Calculations on a substitutional lanthanum impurity at the calcium site (LaCa) in post-titanite CaGe2O5 with HSE yield a (0/+) defect level above the top of the valence band of 4.83 eV and a (0/+) defect level below the bottom of the conduction band of 0.04 eV. Calculations on AgCa2P (P21/m) with r²SCAN yield an energy above the ground-state hull of 105 meV per atom, an E_coh of 3.44 eV per atom and a volumetric mass density of 3.79 g/cc. Calculations on Rb3ThF7 (Cm) with r²SCAN yield a formation energy of -3.67 eV per atom. With r²SCAN+rVV10, we obtain for Te (10-10) covered by Nb3Te4 (10-10) a closest atomic contact across the interface of 2.76 Å and a potential step due to the interface dipole of -0.670 eV.